Formula & Space group & Case & Functional & Surface electron affinity [eV] \\
\hline
PbCd₃Se₂Te₂(0 1 0) & Amm2, no. 38 & d_slab = 10.1 Å & DFT-LDA & 4.0 \\
MoMn2P12 & C2/c & (001) surface, ending in P over Mn, from the bulk band edges & HSE & 4.4 \\